DFT results

zircon-type HfSiO$_4$ [I4$_1$/amd], Cl interstitial migration, charge state +1 by DFT-r2SCAN (remark: The lowest form's or the saddle's largest moves, in the smaller cell and then in HSE06, add up to over 0.8 Å, so HSE06's value is less sure) -> migration barrier along [0 0 1] 0.27 eV, upper limit on E$_{mig}$ for 3D diffusion 0.72 eV
Gd$_3$YV$_4$O$_{16}$ [C222] by DFT-r2SCAN -> magnetization 0.25 T
Ir$_5$Ru$_3$ [P4/mmm] by SevenNet-l3i5 (machine-learned potential) -> lowest zone-centre optic mode frequency (negative when imaginary) 58.03 cm^-1
CdZnSe$_2$ [P3m1] by r²SCAN+rVV10 -> 4d orbital population per Cd atom (occupied states) 10, DOS-weighted average of E − E$_{VBM}$ over occupied Cd 4d states -8.00 eV, 3d orbital population per Zn atom (occupied states) 10, DOS-weighted average of E − E$_{VBM}$ over occupied Zn 3d states -6.51 eV, 4p orbital population per Se atom (occupied states) 5.2, DOS-weighted average of E − E$_{VBM}$ over occupied Se 4p states -2.36 eV